We ran DFT-r2SCAN on mullite-type Al5O6(BO3) (at a temperature of 600 K) and found that its phonon thermal conductivity (κ_ph) is 4.8 W/m-K, its lattice thermal conductivity κ_l in the absence of isotopic disorder is 4.9 W/m-K, its lattice thermal conductivity of a polycrystal with 100 nm grains is 3.8 W/m-K, its lattice thermal diffusivity is 1.5 mm²/s, its C_V is 3.24 MJ/(m³ K) and its anharmonic linewidth/frequency (heat-capacity-weighted, %) is 2.6.
We ran r²SCAN+U on NiCrO(PO4) (C2/c) (at 300 K) and found that its phonon thermal conductivity (κ_ph) is 13 W/m-K, its lattice thermal conductivity κ_l in the absence of isotopic disorder is 13 W/m-K, its lattice thermal conductivity of a polycrystal with 100 nm grains is 8.3 W/m-K, its lattice thermal diffusivity is 5.2 mm²/s, its C_V is 2.59 MJ/(m³ K) and its anharmonic linewidth/frequency (heat-capacity-weighted, %) is 1.2.
We ran DFT-r2SCAN on Na5TaO5 (C2/c) (at 300 K) and found that its lattice thermal conductivity κ_L in the a direction is 3.5 W/m-K, its lattice thermal conductivity along [010] is 2.6 W/m-K and its c-axis phonon thermal conductivity k_ph is 2.9 W/m-K.
When double perovskite strontium yttrium tantalate (at a temperature of 600 K) is calculated with DFT-r2SCAN, the phonon thermal conductivity (κ_ph) is 1.8 W/m-K, the lattice thermal conductivity κ_l in the absence of isotopic disorder is 1.8 W/m-K, the lattice thermal conductivity of a polycrystal with 100 nm grains is 1.7 W/m-K, the lattice thermal diffusivity is 0.66 mm²/s, the C_V is 2.78 MJ/(m³ K) and the anharmonic linewidth/frequency (heat-capacity-weighted, %) is 7.1.
We ran r²SCAN+U on NaCoF3 (Pnma) (at 300 K) and found that its lattice thermal conductivity κ_L in the a direction is 2.5 W/m-K, its lattice thermal conductivity along [010] is 2.7 W/m-K and its c-axis phonon thermal conductivity k_ph is 2.6 W/m-K.
When SrAl2O4 (P63) (at 300 K) is calculated with DFT-r2SCAN, the lattice thermal conductivity κ_L in the a direction is 1.4 W/m-K, the lattice thermal conductivity along [010] is 1.4 W/m-K and the c-axis phonon thermal conductivity k_ph is 2.0 W/m-K.
When trigonal Ni4Ta2O9 (#165) (at a temperature of 300 K) is calculated with r²SCAN+U, the lattice thermal conductivity κ_L in the a direction is 8.2 W/m-K, the lattice thermal conductivity along [010] is 8.2 W/m-K and the c-axis phonon thermal conductivity k_ph is 8.2 W/m-K.
When SrSiO3 (Pm-3m) (at 300 K) is calculated with DFT-r2SCAN, the phonon thermal conductivity (κ_ph) is 17 W/m-K, the lattice thermal conductivity κ_l in the absence of isotopic disorder is 17 W/m-K, the lattice thermal conductivity of a polycrystal with 100 nm grains is 11 W/m-K, the lattice thermal diffusivity is 5.6 mm²/s, the C_V is 3.07 MJ/(m³ K) and the anharmonic linewidth/frequency (heat-capacity-weighted, %) is 2.0.
When trigonal ordered Mg0.5Zn0.5O (#156) (at a temperature of 300 K) is calculated with DFT-r2SCAN, the phonon thermal conductivity (κ_ph) is 46 W/m-K, the lattice thermal conductivity κ_l in the absence of isotopic disorder is 50 W/m-K, the lattice thermal conductivity of a polycrystal with 100 nm grains is 24 W/m-K, the lattice thermal diffusivity is 17 mm²/s, the C_V is 2.68 MJ/(m³ K) and the anharmonic linewidth/frequency (heat-capacity-weighted, %) is 0.86.
We ran DFT-r2SCAN on monoclinic La2P3N7 (#15) (at a temperature of 300 K) and found that its phonon thermal conductivity (κ_ph) is 15 W/m-K, its lattice thermal conductivity κ_l in the absence of isotopic disorder is 15 W/m-K, its lattice thermal conductivity of a polycrystal with 100 nm grains is 7.6 W/m-K, its lattice thermal diffusivity is 7.3 mm²/s, its C_V is 2.08 MJ/(m³ K) and its anharmonic linewidth/frequency (heat-capacity-weighted, %) is 0.85.
We ran DFT-r2SCAN on BaAl4As2O12 (I4/m) (at 600 K) and found that its phonon thermal conductivity (κ_ph) is 5.9 W/m-K, its lattice thermal conductivity κ_l in the absence of isotopic disorder is 5.9 W/m-K, its lattice thermal conductivity of a polycrystal with 100 nm grains is 4.6 W/m-K, its lattice thermal diffusivity is 1.6 mm²/s, its C_V is 3.56 MJ/(m³ K) and its anharmonic linewidth/frequency (heat-capacity-weighted, %) is 1.8.
We ran r²SCAN+rVV10 on monoclinic CrPSe4 (#12) (at a temperature of 600 K) and found that its lattice thermal conductivity κ_L in the a direction is 3.7 W/m-K, its lattice thermal conductivity along [010] is 2.4 W/m-K and its c-axis phonon thermal conductivity k_ph is 0.61 W/m-K.